Computed values

2H-MoSe2 (space group P63/mmc) by HSE06+D3 => calculated direct band gap 2.01 eV [measured: smallest direct gap 1.69 eV (2H, single crystal, 77 K, A exciton series limit, E perpendicular to c, exciton absorption series)]
KBiHgSe3 (space group P21/m) by r2SCAN+rVV10 => calculated direct band gap 1.82 eV, calculated band gap with SOC 1.19 eV
K2TeF6 (space group P4_2/mnm) by hybrid DFT (HSE06) => calculated direct band gap 5.51 eV, calculated band gap with SOC 5.28 eV, calculated min. direct gap (incl. SOC) 5.28 eV
K2SnTeO6 (space group R3) by hybrid DFT (HSE06) => calculated direct band gap 4.51 eV, calculated band gap with SOC 4.39 eV, calculated min. direct gap (incl. SOC) 4.51 eV
silver orthogermanate (space group P-1) by hybrid DFT (HSE06) => calculated direct band gap 1.06 eV, calculated band gap with SOC 0.97 eV, calculated min. direct gap (incl. SOC) 1.04 eV
strontium gallium tantalate (space group I4/m) by hybrid DFT (HSE06) => calculated direct band gap 5.74 eV, crystal density 7.08 g/cm³, decomposition energy (negative if stable) -16 meV atom⁻¹
spinel magnesium gallate (space group Fd-3m) by GW (G0W0@r2SCAN) => calculated direct band gap 6.00 eV, renormalisation factor Z at the valence-band maximum 0.79, quasiparticle weight at the conduction band minimum 0.85, calculated band gap with SOC 6.00 eV, calculated min. direct gap (incl. SOC) 6.00 eV
LiAg5F8 (space group C2) by hybrid DFT (HSE06) => calculated direct band gap 1.54 eV
Bi2CdEuRb2 (space group P-4m2) by hybrid DFT (HSE06) => calculated direct band gap 0.75 eV
Zr2ON2 (space group P1) by hybrid DFT (HSE06) => calculated direct band gap 2.93 eV, calculated band gap with SOC 2.81 eV
In2SnO5 (space group Pnma) by hybrid DFT (HSE06) => calculated direct band gap 2.65 eV, calculated band gap with SOC 2.51 eV, calculated min. direct gap (incl. SOC) 2.65 eV
Cd2TeS (space group P3m1) by hybrid DFT (HSE06) => calculated direct band gap 0.89 eV, calculated band gap with SOC 0.60 eV
LaKSe2 (space group R-3m) by hybrid DFT (HSE06) => calculated direct band gap 3.41 eV, calculated band gap with SOC 2.85 eV
Rb2GeW3O12 (space group C2) by DFT (r2SCAN) => calculated direct band gap 3.28 eV, calculated band gap with SOC 3.19 eV
Na3Co(CO3)2Cl (space group Fd-3) by r2SCAN+U => calculated direct band gap 3.37 eV
AlGaBaS4 (space group P4/nbm) by r2SCAN+rVV10 => calculated direct band gap 3.49 eV
SnMg3Na2S6 (space group C2/m) by hybrid DFT (HSE06) => calculated direct band gap 2.64 eV, crystal density 3.11 g/cm³
TiIn2MgO6 (space group R3) by hybrid DFT (HSE06) => calculated direct band gap 4.36 eV, calculated band gap with SOC 4.34 eV
KSi2O3N (space group P6322) by hybrid DFT (HSE06) => calculated direct band gap 5.67 eV, calculated band gap with SOC 5.58 eV
KCu2TiCl8 (space group P-1) by hybrid DFT (HSE06) => calculated direct band gap 0.93 eV
La2NSeF (space group C2/m) by DFT (r2SCAN) => calculated direct band gap 2.68 eV
GaInCa2ON2 (space group Pnma) by DFT (r2SCAN) => calculated direct band gap 1.71 eV
Sn3Al2BiP2Se4S8I (space group P1) by r2SCAN+rVV10 => calculated direct band gap 0.66 eV
U2CeRb3S6 (space group C2/m) by hybrid DFT (HSE06) => calculated direct band gap 0.80 eV